Calculated properties

Within Boltzmann equation in PET-MAD, on a structure that the potential relaxed and DFT didn't, ZnBe4S5 (I-4) (temperature: 300) is found to have a mean lattice thermal conductivity at 300 K by the Boltzmann equation in a learned potential of 29.91 W/(m K), a lattice thermal conductivity in its best direction at 300 K by the Boltzmann equation in a learned potential of 30.72 W/(m K), a lattice thermal conductivity in its worst direction at 300 K by the Boltzmann equation in a learned potential of 28.29 W/(m K), a ratio of the best direction's lattice thermal conductivity to the worst's at 300 K by the Boltzmann equation in a learned potential of 1.09, a mean lattice thermal conductivity with one isotope of each element at 300 K by the Boltzmann equation in a learned potential of 31.29 W/(m K) and a mean width of the phonons, as a share of their frequency, at 300 K by the Boltzmann equation in a learned potential of 0.47 %.